Simulation summary

compound	space group	functional	remark	result
zinc orthophosphate	P21/c, monoclinic	r2SCAN	-	conventional cell volume 290.4 Å³; number of formula units Z 2
AuAgCs2O2	Fmmm, orthorhombic	PBE+D3(BJ)	-	cell volume (48 atoms) 1294 Å³
NbBiCa2O6	C2/m, monoclinic	OFR2	-	volume of the conventional unit cell (20 atoms) 275.4 Å³; volume per atom 13.77 Å³
Nb4Mn6SiGe	P-3m1	HSE06	doubtful	conventional cell volume (12 atoms) 191.9 Å³
Ti2Co3Zn	P-3m1	SevenNet-0 (machine-learned potential)	-	unit cell volume (Z = 2) 151.2 Å³
Zr6SiP2	P-62m, hexagonal	PBEsol	-	cell volume (Z = 1) 166.5 Å³
MoWNbSi6	Imm2, orthorhombic	r2SCAN	-	unit cell volume (18 atoms) 248.1 Å³
rock salt rubidium bromide	-	BEEF-vdW	-	cell volume 356.6 Å³; number of formula units Z 4
PbSrS2O6	Pm, monoclinic	SevenNet-l3i5 (machine-learned potential)	-	volume of the unit cell 152.3 Å³; number of formula units Z 1; volume per atom 15.23 Å³
Sc4Y3N7	Cm, monoclinic	SevenNet-l3i5 (machine-learned potential)	-	unit cell volume 364.1 Å³; number of atoms in the cell 28; volume per atom 13.00 Å³
CsNbTeO6	P4122	HSE06	-	cell volume V (36 atoms) 547.9 Å³; volume per atom 15.22 Å³
InAu2SnBi	C2/m	r2SCAN	-	volume of the conventional unit cell (20 atoms) 506.5 Å³